{"compound": "Co2Ir2Rh", "space_group": "P-3m1", "method": "r²SCAN", "total magnetic moment per atom [μ_B/atom]": 0.79}
{"compound": "AlCoH2Th", "space_group": "P6_3/mmc", "method": "r²SCAN", "total magnetic moment per atom [μ_B/atom]": 0.16}
{"compound": "B2BiTa2", "space_group": "Pmmn", "method": "r²SCAN", "total magnetic moment per atom [μ_B/atom]": 0.00}
{"compound": "Tl2NpBr6", "space_group": "P-31m", "method": "r2SCAN+rVV10", "total magnetic moment per atom [μ_B/atom]": 0.33}
{"compound": "CrGe6Mn6", "space_group": "P6/mmm", "method": "r²SCAN", "total magnetic moment per atom [μ_B/atom]": 0.76}
{"compound": "K2Au2NpSe4", "space_group": "C2/m", "method": "r2SCAN+rVV10", "total magnetic moment per atom [μ_B/atom]": 0.00}
{"compound": "Co3Ru", "space_group": "P-6m2", "method": "r²SCAN", "total magnetic moment per atom [μ_B/atom]": 0.00}
{"compound": "Co2Mg7O9", "space_group": "Cmmm", "method": "r2SCAN+U", "total magnetic moment per atom [μ_B/atom]": 0.00}